Calculated properties

Formula & Space group & Method & Remark & Result \\
\hline
Ruddlesden-Popper Sr2ZrO4 & I4/mmm & r²SCAN & no self-trapped carrier was found & electron self-trapping energy 0.00 eV; E$_{ST}$ (electron localised on a metal or metalloid) 0.00 eV \\
tetragonal Zr$_{25}$O$_{30}$SeS$_{19}$ & I4 & r²SCAN & no self-trapped carrier was found & electron self-trapping energy 0.00 eV \\